When C20H10N4O2 (P-1) is calculated with r²SCAN+rVV10, the energy separation between the two highest valence bands is 1.53 eV.
We ran r²SCAN with HSE06 band edges on a F-on-Se substitution in disodium triselenide (Na2Se3) (Pnma, #62) (Wyckoff 4c, x = 0.25, y = 0.25, z = 0.84) and found that its number of unpaired electrons (q = +1) is 0.00, its number of unpaired electrons (q = 0) is 1 and its number of unpaired electrons (q = -1) is 0.00.
When Mg5Pt6Au (Immm) is calculated with DFT-r2SCAN, the ħω_p is 5.81 eV, the Fermi-surface rms average of vF is 8.78 ×10⁵ m/s, the bulk resistivity × electron mean free path is 13.4 ×10⁻¹⁶ Ω m², the ωp,min is 5.36 eV, the highest plasma frequency ωp in any direction is 6.45 eV and the best-axis ρλ is 11.2 ×10⁻¹⁶ Ω m².
We ran DFT-r2SCAN on intermetallic Ti6AuGa (Pm-3, #200) and found that its electric field gradient (EFG) Vzz at titanium nuclei is 3.54 ×10²¹ V/m², its Ti quadrupolar asymmetry parameter ηQ is 0.79, its abs(CQ) for Ti is 21.2 MHz, its Ti NQR frequency ν_NQR (highest line) is 4.23 MHz, its electric field gradient (EFG) Vzz at gallium nuclei is -0.05 ×10²¹ V/m² and its Ga quadrupolar asymmetry parameter ηQ is 0.07.